Computed values

Crystal	Space group	Method	Remark	Result
MgPt$_{2}$Al$_{5}$	#71	r2SCAN	-	unit-cell volume (16 atoms) 273.8 Å³
Ge2Sc2Te5	P-3m1	rev-vdW-DF2	-	unit cell volume (9 atoms) 256.8 Å³
ZrIr$_{2}$SiGe	#107	PET-MAD-S 1.6 (machine-learned potential)	-	unit cell volume (30 atoms) 482.0 Å³
elpasolite Cs2NaYBr6	Fm-3m	rSCAN	-	volume of the conventional unit cell 1448 Å³; number of formula units Z 4; volume per atom 36.20 Å³
Ti$_{4}$NiSb$_{2}$	#140	r2SCAN	-	unit cell volume 518.3 Å³; number of formula units Z 4
Sn$_{4}$SSe$_{2}$Te	#160	PET-OMAD-S (machine-learned potential)	-	conventional cell volume (hexagonal axes) 640.4 Å³; number of formula units Z 3; volume per atom 26.69 Å³
PtAu$_{2}$Ni$_{4}$	#65	MACE-MPA-0 (machine-learned potential)	-	cell volume V (14 atoms) 197.2 Å³
Zr$_{3}$Si$_{2}$	#127	r2SCAN+rVV10	-	conventional cell volume 185.9 Å³; number of formula units Z 2
Co$_{2}$NiCu$_{3}$Sn$_{6}$	#148	MACE-MPA-0 (machine-learned potential)	-	unit-cell volume (hexagonal axes) 652.8 Å³; number of atoms in the cell 36
CuRuO$_{4}$	#14	r2SCAN	-	unit-cell volume 121.3 Å³; number of atoms in the cell 12
Sr$_{2}$CrTcO$_{6}$	#36	r2SCAN+U	-	unit cell volume (Z = 4) 498.4 Å³; volume per atom 12.46 Å³
BaTaO$_{3}$	#123	PBEsol	-	unit-cell volume (Z = 1) 67.55 Å³
LiBiZr$_{2}$S$_{6}$	#25	PBEsol	-	unit-cell volume (10 atoms) 253.7 Å³
BaNi$_{2}$Zn$_{3}$	#63	r2SCAN	-	cell volume (24 atoms) 426.0 Å³
hcp magnesium	#194	PBEsol	-	cell volume V (2 atoms) 44.95 Å³; volume per atom 22.47 Å³
HfFe$_{6}$Ge$_{6}$	#191	r2SCAN	-	unit cell volume 179.5 Å³; number of atoms in the cell 13; volume per atom 13.81 Å³
PbZnTe$_{2}$	#115	revPBE+D3	-	unit cell volume 151.4 Å³; number of formula units Z 1
cubic CsSnCl3	Pm-3m	HSE06	-	cell volume (5 atoms) 175.6 Å³
ordered Ga$_{1.5}$Al$_{0.5}$O$_{3}$	#146	r2SCAN	-	volume of the unit cell (hexagonal axes, 30 atoms) 280.2 Å³; volume per atom 9.340 Å³
Hf2HgPbN	P3m1	r2SCAN	-	conventional cell volume (5 atoms) 96.30 Å³
AgAl$_{3}$	#65	PBEsol	-	cell volume 130.3 Å³; number of atoms in the cell 8
HP3-silicon disulfide	-	PBEsol+D3(BJ)	-	unit cell volume 243.6 Å³; number of formula units Z 4
Li3CaV3O3H9F23	P3	HSE06	-	conventional cell volume (Z = 1) 678.3 Å³
InNiF$_{6}$	#148	PBEsol	doubtful	unit cell volume (hexagonal axes, Z = 3) 301.8 Å³